At the r2SCAN+rVV10 with HSE06 band edges level, the tantalum nitride (10-11) (P-6m2)/copper germanium selenide (010) contact (remark: this method failed a lab check: a barrier's change between two metals on one substrate) shows an n-SBH of 0.01 eV and a p-SBH of 0.47 eV. According to r²SCAN, tetragonal FrInO<sub>2</sub> [#122] has a ΔE<sub>hull</sub> of 1 meV per atom, a mass per unit volume of 7.01 g cm⁻³ and a formation energy with SOC of -1.625 eV per atom. According to r²SCAN, monoclinic Ca<sub>2</sub>RhZn [#11] has a C<sub>abs</sub>/V of a small sphere in water (400–700 nm) of 22 μm²/μm³ and a C<sub>abs</sub>/V of a small sphere in water (700–1350 nm) of 6.7 μm²/μm³. At the r²SCAN level, monoclinic LuNbSe<sub>4</sub> [#15] shows an average first-shell bond length around the Se site of 2.539 Å. According to r²SCAN, phosphorus dissolved at low concentration in tetragonal YC<sub>2</sub> [#139] (remark: it replaces C; with a chemical potential of 0.0 eV for the replaced atom) has a solution energy referenced to the solute's elemental chemical potential of 0.77 eV. According to r2SCAN+U, KLi2MoF6 [C2] has a ΔE<sub>hull</sub> of 32 meV per atom and a mass per unit volume of 2.95 g cm⁻³. At the r²SCAN level, tetragonal PbTiO<sub>4</sub> [#109] shows an O 2p electron count per atom (filled states) of 4.9 and a DOS-weighted average of E − E<sub>VBM</sub> over occupied O 2p states of -2.28 eV. According to r2SCAN+rVV10, HoHg (111) deposited on selenium (10-10) has a d<sub>min</sub> (film–substrate) of 2.76 Å and an interfacial dipole energy of -1.63 eV.